Computed values

NiAu3 [P4/mmm] by HSE06 hybrid DFT -> mean atomic volume 15.7 Å^3/atom
Na2TeF6 [P-31m] by r2SCAN meta-GGA -> mean atomic volume 14.4 Å^3/atom
RaMnOsO6 [C2], 189Os Mössbauer spectroscopy by r2SCAN meta-GGA -> δ(Os) relative to the ¹⁸⁹Ir source -0.97 mm/s
VOs [Pm-3m] by PBEsol+DMFT -> largest local d moment surviving at long times in the paramagnet 0.294 Bohr magnetons, max. instantaneous d moment 1.808 Bohr magnetons, ratio of the quasiparticle effective mass to the band mass 1.256
Ac2CuUS6 [C2/m] by r2SCAN shifted to the HSE06 gap -> RI at 589 nm (10° from the c axis) 2.01, RI (λ = 589 nm, close to the ac-plane normal) 2.65, refractive index (589 nm, nearly ⊥ bc plane) 3.43
Ba4PtTi2O10 [Cmce], positive charge carriers (holes) by HSE06 + spin-orbit coupling (remark: The holes are so heavy that they may hop rather than move in bands, which the calculation assumes) -> (S²σ/τ)_max at T = 300 K 2.3 ×10¹⁰ W/(m K² s), (S²σ/τ)_max at T = 600 K 1.7 ×10¹⁰ W/(m K² s), (S²σ/τ)_max at T = 900 K 1.4 ×10¹⁰ W/(m K² s)
LaAuPb [P6_3mc] by r2SCAN meta-GGA -> Hill-averaged shear modulus GH 33.46 GPa, Hill Young's modulus EH 86.25 GPa, second-order elastic constant C11 121.8 GPa, second-order elastic constant C12 66.92 GPa, second-order elastic constant C13 41.76 GPa, second-order elastic constant C33 86.51 GPa
Ir3Ga2Al [P4/mmm] by r2SCAN meta-GGA -> formation energy per atom -0.63 eV atom⁻¹
CaSi(BO3)2 [R-3], Ca vacancy, in the growth that favours it most by r2SCAN with HSE06 band edges -> formation energy (EF = Eg/2) 0.95 eV
K2ZrTeS2 [Cmcm] by r2SCAN meta-GGA -> r2SCAN gap without SOC 1.27 eV
Cd2Hg2ZnS5 [I-4m2] by MACE-MPA-0 (machine-learned potential) (remark: without LO-TO splitting) -> highest phonon wavenumber at q = 0 (without LO–TO splitting) 271 1/cm
CsLuUS5 [Cmcm] by HSE06 hybrid DFT -> calculated band gap 2.48 eV
Fe8Co3Ga [P4/mmm] by r2SCAN meta-GGA -> mean atomic volume 11.7 Å^3/atom
Pd4InGa5 [Cm] by PET-OMat-S (machine-learned potential) -> formation energy per atom -0.51 eV atom⁻¹
K3(CO3)F [R-3c], n-type carriers by r2SCAN + spin-orbit coupling -> (S²σ/τ)_max at T = 300 K 3.2 ×10¹⁰ W/(m K² s), (S²σ/τ)_max at T = 600 K 8.9 ×10¹⁰ W/(m K² s), (S²σ/τ)_max at T = 900 K 16 ×10¹⁰ W/(m K² s)
Mn3NbO8 [Cc] by r2SCAN+U -> EFG Vzz (Nb) -11.2 ×10²¹ V/m², Nb-site field-gradient asymmetry parameter 0.10, absolute value of eQV_zz/h at the niobium nucleus 86.4 MHz, maximum niobium nuclear quadrupole resonance (NQR) frequency 14.4 MHz
LuInBr6 [C2] by r2SCAN+rVV10 -> density-of-states mass md* for holes 2.7 m₀, Nv at 300 K 1.1e+20 cm^-3, energy offset between the first and second valence bands 0.08 eV
Zr2RhPd5 [Pbam] by r2SCAN meta-GGA -> average QTAIM charge of Zr 1.79 e, average QTAIM charge of Rh -0.69 e, average QTAIM charge of Pd -0.58 e
Au3In [Pmmn] by r2SCAN meta-GGA -> Fermi-level DOS including spin-orbit effects 0.32 per eV per atom
ZnTeF6 [R-3] by r2SCAN shifted to the HSE06 gap -> RI at 589 nm (polarization ⊥ c) 1.73, nc(589 nm) 1.74
LaAuIn [P-62m] by r2SCAN meta-GGA -> average QTAIM charge of La 1.51 e, average QTAIM charge of Au -1.46 e, average QTAIM charge of In -0.05 e
AlSnS2 [R-3m] by r2SCAN meta-GGA -> ωp 4.45 eV, root mean square (RMS) electron velocity on the Fermi surface 9.90 ×10⁵ m/s, ρλ 25.3 ×10⁻¹⁶ Ω m², minimum plasma frequency 3.00 eV, maximum plasma frequency 5.02 eV, resistivity–mean free path product along the best axis 20.1 ×10⁻¹⁶ Ω m²
Zr4Cu3P8 [P-4m2] by r2SCAN meta-GGA -> elastic constant C11 248 GPa, elastic constant C12 77.9 GPa, elastic constant C13 94.6 GPa, elastic constant C33 201 GPa, elastic constant C44 75.5 GPa, elastic constant C66 80.6 GPa
Li2ZnCl4 [Pnma] by r2SCAN meta-GGA -> F_vib including zero-point energy at 50 K 33 meV atom⁻¹, F_vib including zero-point energy at 100 K 29 meV atom⁻¹, F_vib including zero-point energy at 200 K 10 meV atom⁻¹, F_vib including zero-point energy at 298 K -19 meV atom⁻¹, F_vib including zero-point energy at 600 K -152 meV atom⁻¹, F_vib including zero-point energy at 1000 K -386 meV atom⁻¹
TaNi [Pm-3m], constrained to the TaCu lattice by r2SCAN+SOC -> magnetic moment 0.40 μB per atom
GaPO4 [Cmcm], constrained to the GaVO4 lattice by r2SCAN+D3(BJ) (remark: without LO-TO splitting) -> highest phonon wavenumber at q = 0 (without LO–TO splitting) 1080 1/cm
cubic spinel ZnGa2O4, substitutional Al on the Zn site by HSE06 hybrid DFT (remark: further charges may be stable) -> transition level ε(0/+) measured from the VBM 4.37 eV, donor ionization energy (0/+) 0.03 eV
Cd4BeS5 [I-4], missing S atom, 2c site (0, 0.5, 0.25) by HSE06 hybrid DFT -> transition level ε(0/2+) measured from the VBM 1.41 eV, transition level ε(0/2+) measured down from the CBM 1.19 eV
SrSc2F8 [C2/m] by r2SCAN meta-GGA -> slope of Eg versus pressure 22.9 meV/GPa, calculated derivative of the band gap with respect to ln V -2.51 eV, calculated volume deformation potential of the minimum direct band gap -2.53 eV, K 110 GPa
C15H18ClNO [P-1] by r2SCAN+rVV10 -> energy above the convex hull 235 meV atom⁻¹, cohesive energy of the solid 4.71 eV atom⁻¹, ρ 1.38 g cm⁻³
LaCuSTe [R-3m] by HSE06 hybrid DFT -> calculated smallest direct gap 1.672 eV
CaAu2Bi [Amm2] by r2SCAN meta-GGA -> dNN(Au–Au) 2.83 Å, minimum Au–Bi interatomic distance 2.91 Å, minimum Ca–Au interatomic distance 3.04 Å